According to DFT (r2SCAN), CoIr (P4/mmm) has an ε_1 at 633 nm of -26 and an imaginary permittivity ε″ at 633 nm of 39.
According to DFT (r2SCAN), monoclinic YCuGe2 (P21/m, #11) has an ε_1 at 633 nm of 2.4 and an imaginary permittivity ε″ at 633 nm of 27.
At the DFT (r2SCAN) level, tetragonal trimolybdenum phosphide (I-42m, #121) shows an ε_1 at 633 nm of -1.6 and an imaginary permittivity ε″ at 633 nm of 33.
According to r2SCAN+rVV10, Hf4SiTe5 (C2/m) has an ε_1 at 633 nm of 6.3 and an imaginary permittivity ε″ at 633 nm of 15.
According to r2SCAN+rVV10, monoclinic ScZrTe4 (P2/m, #10) has an ε_1 at 633 nm of 1.7 and an imaginary permittivity ε″ at 633 nm of 13.
According to DFT (r2SCAN), orthorhombic Ni2MnGe (Cmcm, #63) has an ε_1 at 633 nm of 1.5 and an imaginary permittivity ε″ at 633 nm of 19.
According to DFT (r2SCAN), Th2OsZn (P21/m) has an ε_1 at 633 nm of -3.6 and an imaginary permittivity ε″ at 633 nm of 21.
At the DFT (r2SCAN) level, hexagonal SrIn3 (P63/mmc, #194) shows an ε_1 at 633 nm of -17 and an imaginary permittivity ε″ at 633 nm of 18.
At the DFT (r2SCAN) level, orthorhombic Ti6MoRh5 (Cmmm, #65) shows an ε_1 at 633 nm of 8.3 and an imaginary permittivity ε″ at 633 nm of 28.
According to DFT (r2SCAN), orthorhombic ErMnGe (Pnma, #62) has an ε_1 at 633 nm of 4.1 and an imaginary permittivity ε″ at 633 nm of 14.
At the DFT (r2SCAN) level, rhombohedral BaPdCu2 (R3m, #160) shows an ε_1 at 633 nm of -2.4 and an imaginary permittivity ε″ at 633 nm of 9.2.
At the DFT (r2SCAN) level, tetragonal LiPd2In (I4/mmm, #139) shows an ε_1 at 633 nm of -9.3 and an imaginary permittivity ε″ at 633 nm of 11.